When Ba2Bi2O5 (space group P21/c) is calculated with r2SCAN, the bulk modulus is 48 GPa.
When the (100) surface of PNF2 (space group Cmc21) (ending in F over PN) is calculated with r2SCAN+rVV10, the tensile surface stress averaged over directions is 0.0 N/m.
When Cd2Zn2STe3 (space group Pm) is calculated with HSE06, the calculated band gap is 0.9 eV.
When Na3Sc(PO4)2 (space group C2/m) is calculated with r2SCAN, the energy above hull is 0.0 meV/atom, the cohesive energy is 5.37 eV/atom and the density is 3.06 g/cm³.
When La3PtGe3 (space group C2/m) is calculated with r2SCAN, the net spin moment (with spin-orbit coupling) is 0.87 μB per formula unit.
When Hf2InP (space group P63/mmc) is calculated with LDA, the density of states within about 0.2 eV of the Fermi level is 0.303 states/eV per atom.
We ran r2SCAN+rVV10 on amorphous (SnO2)0.538(Ga2O3)0.186(In2O3)0.096(ZnO)0.179 (remark: a learned potential made the glass) and found that its harmonic heat capacity (500 K) is 0.480 J/(g K) and its harmonic heat capacity (600 K) is 0.496 J/(g K).
When C5H9DyN2O8 (space group C2221) is calculated with r2SCAN+rVV10, the electron density of states mass is 9.0 m_e, the effective density of conduction states at 300 K is 6.8e+20 per cm³, the distance to the next conduction band is 0.01 eV, the hole mass is 6.3 m_e, the hole density of states mass is 6.9 m_e and the effective density of valence states at 300 K is 4.5e+20 per cm³.